La2YO3 (P-3m1, No. 164) was studied in HSE06, where its cell volume V (6 atoms) equals 94.75 Å³.

Within r2SCAN, In2HfC (P63/mmc) is found to have a cell volume V (Z = 2) of 147.8 Å³.

Within PBEsol, Na2ReCl6 (Fm-3m) is found to have a cell volume V (36 atoms) of 874.7 Å³.

Within r2SCAN, K3Ra2BaSb3 (Imm2, No. 44) is found to have a cell volume V (Z = 2) of 872.5 Å³.